With r2SCAN, we obtain for orthorhombic SrMg7Al5 [No. 44] an average net Bader charge per Sr atom of 1.24 e and an average net Bader charge per Al atom of -1.83 e. With PBEsol, we obtain for cubic NbTiMn4 [No. 216] (cell parameters taken from HfTiMn4) a net magnetization of 0.40 μB per atom. Calculations on LiFeGeO4 [Imma] with r2SCAN+U yield a hull distance of 20 meV/atom and a mass per unit volume of 4.65 g/cm3. Calculations on Y2Pd3Zn [P63/mmc] with r2SCAN yield an average volume per atom of 18.6 Å³/atom. Calculations on the (110) surface of beta-RbCrCl3 [C2/m] (12.0 Å film) with GAM (remark: not the ground state) yield a surface electron affinity (EA) of 3.48 eV. Calculations on orthorhombic GaSI [No. 29] with r2SCAN shifted to the HSE06 gap with spin–orbit coupling yield a direct absorption edge (α = 1 μm⁻¹) of 3.01 eV, a calculated absorption threshold measured from the band-gap energy of 0.07 eV, a direct absorption edge (α = 10 μm⁻¹) of 3.64 eV, an α_dir(589 nm) of 0.00 per μm and a theoretical maximum power conversion efficiency of a 0.5 μm thick solar cell from direct absorption of 4.4 %. Calculations on Sm replacing Ba in scheelite-type BaWO4 [No. 88] with HSE06 (remark: further charges may be stable; 4f levels left out) yield a charge-state transition level (+/0) referenced to the VBM of 5.39 eV and a charge-state transition level (+/0) under the CBM of 0.93 eV. With r2SCAN, we obtain for orthorhombic Cu2ZnSnSe2S2(010) surface [No. 42] (ZnSnS2 termination above Se, from the bulk band edges) a surface electron affinity (EA) of 5.07 eV. Calculations on tetragonal Mg5Pd4Sn [No. 123] with r2SCAN yield an average net Bader charge per Mg atom of 1.57 e, an average net Bader charge per Pd atom of -1.71 e and an average net Bader charge per Sn atom of -1.01 e. With HSE06, we obtain for LaFeCoSi2 [I-4m2] a calculated band gap E_g of 0.00 eV. With LAK, we obtain for rutile VO2 [P42/mnm] a DOS within ~0.4 eV of E_F of 0.430 states/eV per atom, a degree of spin polarisation around E_F of 99.85 % and a largest on-site spin moment of 1.126 μ_B. With r2SCAN, we obtain for rhombohedral HgGa4As4S [No. 160] a mass per unit volume of 5.78 g/cm3, an energy above the convex hull of competing phases of 13 meV/atom and a cohesive energy per atom of 3.05 eV atom⁻¹.